When Bi3GeSe6 (R3) is calculated with r2SCAN, the width of the hyperbolic range of photon energy is 0.00 eV, the chroma C* is 5, the lightness L* is 76, the redness a* is -4, the yellowness b* is -4 and the least plasma energy over polarisations is 1.32 eV.